Simulation summary

With AFQMC, we obtain for tetragonal PbCaSe₂ (space group P4/mmm) a cohesive energy per atom of 4.051 eV/atom.
Calculations on rhombohedral NpLi₂NaI₆ (space group R3) with r2SCAN+rVV10 yield a cohesive energy per atom of 3.18 eV/atom, a calculated density of 4.86 g/cm3 and a formation energy per atom including spin-orbit coupling of -1.340 eV/atom.